DFT results

Formula & Space group & Theory & Volume of the unit cell (Z = 1) [Å³] \\
\hline
CrMo5Si2 & P-4m2 & DFT-PBE & 114.4 \\